First-principles data

Calculations on Mn6MgO12 (Cc) with an independent-particle absorption spectrum (r2SCAN, shifted to HSE06's gap) yield a constringence of 8.5, a photon energy at α = 1 × 10⁴ cm⁻¹ of 2.82 eV, a long-wavelength birefringence in the independent-particle approximation of 0.247, a polarization anisotropy of the absorption onset of 0.00 eV, an index of refraction n(λ → ∞) at the independent-particle level of 2.45 and a high-frequency dielectric constant ε∞ in the independent-particle approximation of 6.02.